Crystal & Space group & Case & Method & Electronic heat capacity coefficient γ [mJ/(mol K²)] \\
\hline
PdSn intermetallic & P6/mmm & at the lattice parameters of AgSn & PBEsol+DMFT & 2.950 \\
Li6Ni2Ag intermetallic & C2/m & - & PBEsol+DMFT & 9.594 \\
MoRh2Co & I4/mmm & - & PBEsol+DMFT & 25.336 \\
ZrVCN(11-20) surface & R-3m & 4.6-Å-thick slab & PBEsol+DMFT & 3.492 \\
CrC & Cmcm & - & PBEsol+DMFT & 3.202 \\
Ni2AuSn2Sb2 (nickel gold tin antimonide) & R-3m & - & PBEsol+DMFT & 9.359 \\
Al4Ni2CoFeIr4Zr4 & I-42m & +3% biaxial strain parallel to (001) & PBEsol+DMFT & 47.39 \\
IrCo5Ag2 intermetallic & Amm2 & [001] axis strained uniaxially by -0.5% & PBEsol+DMFT & 249.36 \\
YFeB (yttrium iron boride) & P4/nmm & - & PBEsol+DMFT & 11.727 \\
MgZrPdAl intermetallic & F-43m & at the lattice parameters of MgZrPdZn & PBEsol+DMFT & 3.936 \\
NiSnBi intermetallic & R-3m & - & PBEsol+DMFT & 2.637 \\
Ti3Fe2Al intermetallic & P4/mmm & - & PBEsol+DMFT & 16.674 \\